{"formula": "tetragonal Y5Cu4Al (101) surface", "sg": "No. 123", "case": "10.1 Å film", "xc": "optB88-vdW", "remark": "doubtful: it includes the strain energy of another functional's geometry", "surface energy σ [J/m^2]": 1.52}
{"formula": "monoclinic Pb4SSe3 (010) surface", "sg": "No. 12", "case": "10.7 Å film", "xc": "LDA", "remark": "doubtful: it includes the strain energy of another functional's geometry", "surface energy σ [J/m^2]": 0.55}
{"formula": "VRu3Si2", "sg": "P4/nmm", "case": "(113) surface", "xc": "r²SCAN", "surface energy σ [J/m^2]": 1.98}
{"formula": "BaZnBiSb", "sg": "I4/mmm", "case": "(100) surface, 6.8 Å film", "xc": "PBEsol", "surface energy σ [J/m^2]": 0.62}
{"formula": "beta-NaFeO2-type lithium thioindate (010) surface", "xc": "r2SCAN+rVV10", "surface energy σ [J/m^2]": 0.64}
{"formula": "monoclinic Tl2Ag2GeTe4 (10-1) surface", "sg": "No. 13", "xc": "r2SCAN+rVV10", "remark": "perhaps lowered by a distortion", "surface energy σ [J/m^2]": 0.21}
{"formula": "tetragonal platinum manganese (MnPt)", "sg": "No. 123", "case": "(100) face, terminated by a half-occupied layer of Mn, with Pt beneath", "xc": "r²SCAN", "surface energy σ [J/m^2]": 2.23}
{"formula": "Mg3NiRh2", "sg": "Cmmm", "case": "(100) surface", "xc": "r²SCAN", "surface energy σ [J/m^2]": 1.63}
{"formula": "normal spinel Mg2SnO4", "sg": "Fd-3m", "case": "(210) surface", "xc": "r²SCAN", "surface energy σ [J/m^2]": 1.81}
{"formula": "tetragonal BiZnAlSe4 (110) surface", "sg": "No. 126", "xc": "r2SCAN+rVV10", "surface energy σ [J/m^2]": 0.40}
{"formula": "hexagonal Ti4GaN2 (10-11) surface", "sg": "No. 194", "xc": "r²SCAN", "surface energy σ [J/m^2]": 1.98}
{"formula": "corundum-type indium oxide (11-20) surface", "sg": "No. 167", "case": "5.5 Å film", "xc": "HISS", "remark": "doubtful: it includes the strain energy of another functional's geometry", "surface energy σ [J/m^2]": 1.47}